First-principles data

| formula | space group | theory | remark | magnetic moment per formula unit [μB] |
|---|---|---|---|---|
| SrZrO₃ | Imma | r²SCAN+U | - | 0.00 |
| ZnNi₉O₁₀ | P1̄ | r²SCAN+U | - | 2.0 |
| SrZnO₂ | Pnma | HSE06 | - | 0.00 |
| Lu3Nb6C8 | P-31m | r²SCAN | - | 0.00 |
| K₂HgIBr₃ | P2₁ | r²SCAN+rVV10 | - | 0.00 |
| Mn3Co2PtIr2 | Fmm2 | HSE06 | not the ground state | 0.00 |
| wurtzite-derived CdGeN₂ | - | r²SCAN+rVV10 | - | 0.00 |
| Ba₂ThC₆ | C2/m | r²SCAN+rVV10 | - | 0.00 |
| Al₅Nb₃O₁₂ | P6₃/mmc | r²SCAN+rVV10 | - | 0.00 |
| Gd2PtAl6Si4 | R-3m | r²SCAN | the magnetic order is undecided | 14.27 |
| L10 CoPt | P4/mmm | r²SCAN | - | 2.45 |
| NaTl₂NpBr₆ | P2₁/c | r²SCAN+U | - | 4.0 |
| AuScTe₃ | Cmcm | r²SCAN+rVV10 | - | 0.00 |
| WCo₃ | P6̄m2 | r²SCAN | - | 0.00 |
| ZnTeO₃ | Pbca | r²SCAN | - | 0.00 |
| WVS4 | P-6m2 | r²SCAN | another spin order may be lower | 0.93 |